DFT results

* orthorhombic La$_{3}$TaO$_{7}$ (C222$_{1}$, orthorhombic): DFT-HSE06 energy of formation -3.49 eV/atom
* triclinic Sr$_{3}$Ti$_{2}$Ge(BO$_{3}$)$_{6}$ (P$\bar{1}$, triclinic): DFT-r2SCAN energy of formation -2.90 eV/atom
* orthorhombic Sr$_{2}$AgZn (Amm2, orthorhombic): DFT-HSE06 energy of formation -0.22 eV/atom
* monoclinic Ca$_{2}$Ru$_{2}$As$_{2}$N (C2/m, monoclinic): DFT-r2SCAN energy of formation -0.80 eV/atom
* tetragonal Sr$_{2}$CuGa$_{3}$Al$_{4}$ (P$\bar{4}$m2, tetragonal): DFT-r2SCAN energy of formation -0.38 eV/atom
* BaMg2Au2Sn2 (R-3m): DFT-r2SCAN energy of formation -0.59 eV/atom
* Ti3Ni4Zn2 (P-3m1): DFT-r2SCAN energy of formation -0.36 eV/atom
* Ba2Ir4Sn5 (Cmcm): DFT-r2SCAN energy of formation -0.52 eV/atom
* tetragonal Zr$_{3}$Tc$_{2}$Au (P4/mmm, tetragonal): DFT-r2SCAN energy of formation -0.53 eV/atom
* monoclinic ZrBr$_{2}$Cl$_{2}$ (P2/c, monoclinic): r²SCAN+rVV10 energy of formation -1.86 eV/atom
* monoclinic Ag$_{3}$Bi$_{2}$SnTe$_{6}$ (C2/m, monoclinic): r²SCAN+rVV10 energy of formation -0.19 eV/atom
* orthorhombic ZrAuSb$_{2}$ (Amm2, orthorhombic): DFT-r2SCAN energy of formation -0.45 eV/atom
* hexagonal ScOsGe (P$\bar{6}$2m, hexagonal): DFT-r2SCAN energy of formation -0.69 eV/atom
* Sc2ZrTiAu8 (I4/mmm): DFT-PBEsol energy of formation -0.72 eV/atom
* trigonal Cs$_{2}$Tl$_{4}$O$_{7}$ (P$\bar{3}$1m, trigonal): DFT-r2SCAN energy of formation -0.97 eV/atom
* tetragonal LuOBr (lutetium oxide bromide) (P4/nmm, tetragonal): LAK (remark: doubtful: it includes the strain energy of another functional's geometry) energy of formation -3.20 eV/atom